Within B3LYP, vysotskite (PdS) is found to have a unit-cell volume (Z = 8) of 291.8 Å³ and a volume per atom of 18.24 Å³.
LiCo2Ni2 [P-3m1] was studied in DFT-r2SCAN, where its unit-cell volume equals 54.45 Å³, its number of atoms in the cell equals 5 and its volume per atom equals 10.89 Å³.
BaSrBiVO₆ [R3] was studied in DFT (LDA), where its unit-cell volume (hexagonal axes) equals 419.4 Å³ and its number of formula units Z equals 3.
Within DFT-r2SCAN, CaRuZn [Imma] is found to have a unit-cell volume of 215.7 Å³ and a number of formula units Z of 4.
Within DFT-PBE, zinc-blende GaBi is found to have a unit-cell volume (8 atoms) of 267.3 Å³.
Within PET-OMat-S (machine-learned potential), ordered MnSi₀.₅Ge₀.₅ [P2₁] is found to have a unit-cell volume of 100.5 Å³, a number of atoms in the cell of 8 and a volume per atom of 12.56 Å³.
Within DFT-r2SCAN, Rh₂MnSi [Pmma] is found to have a unit-cell volume of 107.0 Å³ and a number of formula units Z of 2.
Within PET-OMat-S (machine-learned potential), Ti4SnSiC2 [P-6m2] is found to have a unit-cell volume of 112.0 Å³, a number of formula units Z of 1 and a volume per atom of 14.00 Å³.
Within vdW-DF-cx+U, CuSO₄ [I4̄] is found to have a unit-cell volume of 151.1 Å³, a number of atoms in the cell of 12 and a volume per atom of 12.59 Å³.
BiTe2 [C2/m] was studied in r2SCAN+D3(BJ), where its unit-cell volume (24 atoms) equals 843.1 Å³.
Within rVV10, BiSb₃Te₆ [Cm] is found to have a unit-cell volume (20 atoms) of 707.5 Å³.
Within PET-MAD-S 1.6 (machine-learned potential), Ag2CuAsSe4 [I-4] is found to have a unit-cell volume of 390.5 Å³, a number of atoms in the cell of 16 and a volume per atom of 24.41 Å³.
CuZn3RhO5 [P3m1] was studied in DFT-r2SCAN, where its unit-cell volume equals 236.0 Å³, its number of atoms in the cell equals 20 and its volume per atom equals 11.80 Å³.
BaSrZn2In2 [Cm] was studied in DFT-PBEsol, where its unit-cell volume equals 322.6 Å³ and its number of atoms in the cell equals 12.
Within r2SCAN+rVV10, NaAgSnTe₂ [Pnma] is found to have a unit-cell volume of 575.6 Å³, a number of atoms in the cell of 20 and a volume per atom of 28.78 Å³.
GeSb₃ [R3̄m] was studied in DFT-r2SCAN, where its unit-cell volume (hexagonal axes) equals 700.1 Å³ and its number of formula units Z equals 6.